Y3Ru3Ga8 (Immm)
functional: r²SCAN
Re ε_r at 633 nm wavelength: 0.29
ε_2 at 633 nm: 18

Sr2ZnBiN (#123)
functional: r²SCAN
Re ε_r at 633 nm wavelength: 8.8
ε_2 at 633 nm: 7.7